Calculated properties

DFT (r2SCAN) gives ZnCuTi2 (#225) a volume of the conventional unit cell of 239.2 Å³, a number of atoms in the cell of 16 and a volume per atom of 14.95 Å³.
r²SCAN+rVV10 predicts that C14H10Br3N5O4 (#2) has a volume of the unit cell (Z = 2) of 864.0 Å³.
SevenNet-l3i5 (machine-learned potential) predicts that Zr2InCsO6 (#123) has a unit cell volume of 148.9 Å³, a number of atoms in the cell of 10 and a volume per atom of 14.89 Å³.
rev-vdW-DF2 gives Ge4Bi3SbTe10 (Pm) a cell volume V of 610.1 Å³ and a number of formula units Z of 1.